Calculated properties

| formula | symmetry | functional | cell volume [Å³] | number of formula units Z | volume per atom [Å³] |
|---|---|---|---|---|---|
| SrMg2Zn2 | C2/m | DFT-r2SCAN | 251.1 | 2 | 25.11 |